Calculated properties

Task: estimate the optB88-vdW result for Al5AsSb4 in R3m.
Answer: calculated energy band gap 0.53 eV

Task: estimate the r²SCAN + spin-orbit coupling result for free carriers (electrons) in Cd4OS3 in Pmn21.
Answer: absolute Seebeck coefficient S(T = 900 K) at doping level N = 1e+18 cm⁻³ -397 μV/K, absolute Seebeck coefficient S(T = 900 K) at doping level N = 1e+19 cm⁻³ -209 μV/K and absolute Seebeck coefficient S(T = 900 K) at doping level N = 1e+20 cm⁻³ -76 μV/K

Task: estimate the BLYP result for CsNaOsO4 in I-4.
Answer: formation energy from the elements -1.64 eV atom⁻¹

Q: What does r²SCAN+rVV10 give for tetragonal BiOBr in P4/nmm?
A: The principal EFG component V_zz at the Bi site is -11.3 ×10²¹ V/m², the EFG asymmetry parameter η at the Bi site is 0.00, the magnitude of e²qQ/h at the Bi site is 116 MHz, the highest ν_NQR(Bi) is 19.3 MHz, the principal EFG component V_zz at the O site is -0.61 ×10²¹ V/m² and the EFG asymmetry parameter η at the O site is 0.00.

Q: What does HSE give for K2YPuO4 in P2/m?
A: The calculated energy band gap is 2.66 eV.

Q: What does r²SCAN give for LaBi2IO8 in Cmmm?
A: The V/N is 15.9 Å³/atom.

Q: What does r²SCAN+rVV10 give for F-43m GaN(110) on F-43m SiC(110) (remark: this method missed its lab check)?
A: The conduction band offset E_c(GaN) − E_c(SiC) is -0.33 eV.
In the lab, the interface of SiC with GaN shows a conduction band offset of 0.62 eV (in size, on 6H-SiC, type-II).

Task: estimate the HSE result for MgS in P63/mmc (on the lattice of MgSe).
Answer: calculated energy band gap 3.53 eV